Simulation summary

Formula; Method; Log10 of the hole capture coefficient [cm³/s]
Al₃₂In₄N₃₆ with the Na–S pair defect; HSE06 multiphonon capture (equal parabolas, linear coupling) plus radiative capture; -9.58